| compound | symmetry | system | method | result |
|---|---|---|---|---|
| tetragonal C₂TaTi | #123 | neutral titanium vacancy, Ti-rich | r²SCAN | defect formation enthalpy ΔHf 5.95 eV |
| Mg26GeSe27 | Fm-3m | - | r²SCANh | calculated bandgap energy 2.88 eV |
| Na3AsS3 | P213 | Ge on As's site, in the growth that favours it most | r²SCAN with HSE06 band edges | formation energy in the +1 charge state with the Fermi level at the valence band maximum -0.03 eV; formation energy in the 0 charge state with the Fermi level at the valence band maximum 1.04 eV; formation energy in the -1 charge state with the Fermi level at the valence band maximum 2.62 eV |
| Y4Ni6Al23 | C2/m | - | r²SCAN | volume per atom 16.2 Å³/atom |